Cr4Cu8Ge7O24 (P2/m, #10) was studied in HSE (remark: the magnetic order is undecided), where its largest atomic moment equals 2.42 μB, its magnetisation equals 0.00 T and its lead of parallel spins over the best other order equals -43 meV per magnetic atom.
Within r²SCAN, Co3Pt (Pmmn) is found to have a largest atomic moment of 2.05 μB, a magnetisation of 1.46 T, a size of the spin polarisation at Fermi level of 51 % and a lead of parallel spins over the best other order of 112 meV per magnetic atom. Experiment gives Co3Pt (phase not stated) a saturation magnetisation of 1.382 T (chemically ordered).